## Mg2GeSe4 in Pnma, Mn substitutional on Mg, 4a site at (0, 0, 0)
r²SCAN with HSE06 band edges results
full width at half maximum of the emission band at 300 K for electron capture at charge +1: 0.35 eV

## KTP-type KSnO(PO4), Al substitutional on Sn, 4a site at (0.25, 0.75, 0.8)
r²SCAN with HSE06 band edges results
full width at half maximum of the emission band at 300 K for electron capture at charge 0: 0.64 eV

## I-Cu2WS4, F substitutional on S
r²SCAN+rVV10 with HSE06 band edges results
emission linewidth at 300 K for hole capture by the 0 charge state: 0.28 eV

## BaMgO2 in Cmcm, Ba vacancy
r²SCAN with HSE06 band edges results
remark: further charges may be stable
full width at half maximum of the emission band at 300 K for electron capture at charge -1: 0.57 eV

## wurtzite-derived ZnSiN2, C substitutional on N, 4a site at (0.11, 0.15, 0.41)
HSE results
full width at half maximum of the emission band at 300 K for electron capture at charge 0: 0.57 eV

## ScI3 in R-3, Hf on Sc's site
r²SCAN+rVV10 with HSE06 band edges results
remark: further charges may be stable
emission linewidth at 300 K for hole capture by the 0 charge state: 0.38 eV

## sinoite (Si2ON2), Ni substitutional on Si
r²SCAN with HSE06 band edges results
remark: further charges may be stable
emission linewidth at 300 K for hole capture by the -2 charge state: 0.65 eV

## Ga7BN8 in Cm, interstitial N
HSE results
remark: further charges may be stable
full width at half maximum of the emission band at 300 K for electron capture at charge +1: 0.71 eV

## columbite-type MgV2O6, vacancy on the O sublattice, Wyckoff position 8d at (0.08, 0.12, 0.6)
r²SCAN with HSE06 band edges results
remark: further charges may be stable
emission linewidth at 300 K for hole capture by the +1 charge state: 0.60 eV

## n = 2 Ruddlesden–Popper Sr3Ti2O7, vanadium substitutional on Ti
HSE results
emission linewidth at 300 K for hole capture by the 0 charge state: 0.71 eV

## BiZn2VO6 in P-1, Tb on Bi's site
r²SCAN with HSE06 band edges results
full width at half maximum of the emission band at 300 K for electron capture at charge +1: 0.54 eV

## rhombohedral YOF in R-3m, Ru interstitial
r²SCAN with HSE06 band edges results
emission linewidth at 300 K for hole capture by the +1 charge state: 0.75 eV